First-principles data

r²SCAN gives Pt3Ga2Sb (Cmcm, no. 63) an energy above hull (E_hull) of 24 meV/atom, a cohesive energy (E_coh) of 4.82 eV atom⁻¹, a total density of states (TDOS) at EF of 0.39 per eV per atom, a band-structure Sommerfeld coefficient γ_band of 5.46 mJ/(mol K²), a density ρ of 12.94 g/cm3 and a heat of formation with spin-orbit effects included of -0.573 eV atom⁻¹.
r²SCAN, harmonic, at constant volume gives MgInGaTe4 (I-4, no. 82) a r²SCAN-calculated harmonic lattice heat capacity Cv at 298 K of 168.0 J/(mol K).
PBEsol+DMFT predicts that RuSi2 (P4/mmm, no. 123) has an electronic heat capacity coefficient of 1.929 mJ/(mol K²).
r²SCAN gives Ga2GeO5 (Pnnm, no. 58) a vibrational contribution to the entropy at 50 K of 8.0 J/(mol K), a vibrational contribution to the entropy at 100 K of 32.0 J/(mol K), a vibrational contribution to the entropy at 200 K of 89.6 J/(mol K), a vibrational contribution to the entropy at 298 K of 140.8 J/(mol K), a vibrational contribution to the entropy at 600 K of 256.0 J/(mol K) and a vibrational contribution to the entropy at 1000 K of 351.2 J/(mol K).
r²SCAN gives NiAs-type BaO (P63/mmc) an entropy at 298.15 K of 67.60 J/(mol K). Experiment gives BaO (Fm-3m) a standard entropy of 70.43 J/(mol K).
r²SCAN+rVV10 gives amorphous La0.59Al0.31Hf0.1Ox (remark: a learned potential made the glass) a S_vib(300 K) of 2.69 k_B per atom and a ZPVE of 63.3 meV/atom.
r²SCAN predicts that Cs2AcU3O12 (R-3m) has an energy above hull (E_hull) of 66 meV/atom, a cohesive energy (E_coh) of 6.14 eV atom⁻¹, a total density of states (TDOS) at EF of 0.52 per eV per atom, a band-structure Sommerfeld coefficient γ_band of 22.1 mJ/(mol K²), a density ρ of 6.63 g/cm3 and a heat of formation with spin-orbit effects included of -3.121 eV atom⁻¹.
r²SCAN predicts that FeCoSi2 (Cm, no. 8) has an energy above hull (E_hull) of 103 meV/atom, a cohesive energy (E_coh) of 4.98 eV atom⁻¹, a total density of states (TDOS) at EF of 0.40 per eV per atom, a band-structure Sommerfeld coefficient γ_band of 3.76 mJ/(mol K²) and a density ρ of 6.71 g/cm3.
PET-MAD, harmonic, at constant volume, on a structure that the potential relaxed and DFT didn't gives Ca2La2O5 (P-3, no. 147) a harmonic phonon heat capacity at 298 K calculated with a machine-learned potential of 192.6 J/(mol K).
PBEsol+DMFT predicts that a free-standing 2D crystal of TiF (R-3m, no. 166) (2L) has an electronic heat capacity coefficient of 1.746 mJ/(mol K²).
r²SCAN predicts that Zr4O (Pm-3m, no. 221) has an energy above hull (E_hull) of 35 meV/atom, a cohesive energy (E_coh) of 6.30 eV atom⁻¹, a total density of states (TDOS) at EF of 0.66 per eV per atom, a band-structure Sommerfeld coefficient γ_band of 7.80 mJ/(mol K²) and a density ρ of 6.72 g/cm3.
r²SCAN gives Ag5Au6Al (Cmmm) an energy above hull (E_hull) of 23 meV/atom, a cohesive energy (E_coh) of 3.32 eV atom⁻¹, a total density of states (TDOS) at EF of 0.28 per eV per atom, a band-structure Sommerfeld coefficient γ_band of 7.8 mJ/(mol K²), a density ρ of 14.11 g/cm3 and a heat of formation with spin-orbit effects included of -0.117 eV atom⁻¹.
PBEsol+DMFT predicts that Rh2Co3 (I4/mmm, no. 139) (under 4 GPa) has an electronic heat capacity coefficient of 58.35 mJ/(mol K²).
PBEsol+DMFT gives Ti2ZrMoS8 (P2/m) (-2.25% uniaxial strain along [100], other dimensions held) an electronic heat capacity coefficient of 16.18 mJ/(mol K²).
r²SCAN predicts that La3NiZn2 (Pnma, no. 62) has an energy above hull (E_hull) of 13 meV/atom, a cohesive energy (E_coh) of 3.53 eV atom⁻¹, a total density of states (TDOS) at EF of 0.81 per eV per atom, a band-structure Sommerfeld coefficient γ_band of 11.46 mJ/(mol K²) and a density ρ of 6.63 g/cm3.
GGA-PBEsol predicts that AgInTe2 (I-42d, no. 122) has a lowest zone-center optical phonon frequency (negative if imaginary) of 30.62 cm-1, an isotropically averaged linear thermal expansion coefficient (TEC) at 300 K of 5.195 ppm/K, an average Grüneisen parameter at 300 K of 0.567, a constant-pressure heat capacity at 300 K of 97.56 J/(mol K) and an entropy at 298.15 K of 189.48 J/(mol K). Experiment gives AgInTe2 (I-42d) a linear thermal expansion coefficient of 5.5 10⁻⁶/K.
r²SCAN predicts that Ta3C (Pmmn, no. 59) has an energy above hull (E_hull) of 104 meV/atom, a cohesive energy (E_coh) of 8.29 eV atom⁻¹, a total density of states (TDOS) at EF of 0.36 per eV per atom, a band-structure Sommerfeld coefficient γ_band of 3.44 mJ/(mol K²), a density ρ of 15.27 g/cm3 and a heat of formation with spin-orbit effects included of -0.431 eV atom⁻¹.
r²SCAN predicts that Fe3Co5 (I4mm, no. 107) has an energy above hull (E_hull) of 58 meV/atom, a cohesive energy (E_coh) of 4.81 eV atom⁻¹, a total density of states (TDOS) at EF of 0.72 per eV per atom, a band-structure Sommerfeld coefficient γ_band of 13.52 mJ/(mol K²) and a density ρ of 8.50 g/cm3.
PBEsol+DMFT predicts that Pb2BiNbO6 (P4/mmm, no. 123) has an electronic heat capacity coefficient of 4.32 mJ/(mol K²).
r²SCAN gives La3Rh8Bi (R3m, no. 160) an energy above hull (E_hull) of 51 meV/atom, a cohesive energy (E_coh) of 5.34 eV atom⁻¹, a total density of states (TDOS) at EF of 0.55 per eV per atom, a band-structure Sommerfeld coefficient γ_band of 15.6 mJ/(mol K²), a density ρ of 10.81 g/cm3 and a heat of formation with spin-orbit effects included of -0.528 eV atom⁻¹.
PBEsol+DMFT gives Fe2Sb3 (R-3c, no. 167) (+1.5% (0001) biaxial strain) an electronic heat capacity coefficient of 17.415 mJ/(mol K²).
r²SCAN predicts that La3CuIn3Ge2 (P-62m) has an energy above hull (E_hull) of 37 meV/atom, a cohesive energy (E_coh) of 4.11 eV atom⁻¹, a total density of states (TDOS) at EF of 0.57 per eV per atom, a band-structure Sommerfeld coefficient γ_band of 12.06 mJ/(mol K²) and a density ρ of 7.21 g/cm3.
r²SCAN predicts that Y4SbS2 (Cmcm, no. 63) has an energy above hull (E_hull) of 10 meV/atom, a cohesive energy (E_coh) of 5.27 eV atom⁻¹, a total density of states (TDOS) at EF of 0.32 per eV per atom, a band-structure Sommerfeld coefficient γ_band of 5.32 mJ/(mol K²), a density ρ of 5.18 g/cm3 and a heat of formation with spin-orbit effects included of -1.711 eV atom⁻¹.
r²SCAN gives SrPb3 (Pm-3m, no. 221) an energy above hull (E_hull) of 8 meV/atom, a cohesive energy (E_coh) of 3.01 eV atom⁻¹, a total density of states (TDOS) at EF of 0.25 per eV per atom, a band-structure Sommerfeld coefficient γ_band of 2.36 mJ/(mol K²), a density ρ of 9.40 g/cm3 and a heat of formation with spin-orbit effects included of -0.467 eV atom⁻¹.